| crystal | space group | theory | result |
|---|---|---|---|
| Ca3NiAl3Ge2 | P-62m | r2SCAN | ħω_p 3.28 eV; square root of the mean-square Fermi velocity 5.00 ×10⁵ m/s; λ × ρ_0 25.4 ×10⁻¹⁶ Ω m²; smallest principal plasma frequency 2.80 eV; largest principal plasma frequency 3.50 eV; product of bulk resistivity and mean free path (ρ_0λ) along the optimal axis 23.6 ×10⁻¹⁶ Ω m² |
| ZnMn3Nb2O9 | P3c1 | r2SCAN+U | modulus of rigidity 53.4 GPa; tensile modulus 143 GPa; ν 0.34; ρ_calc 5.37 g/cc; B 151 GPa; universal elastic anisotropy (A_U) 0.48 |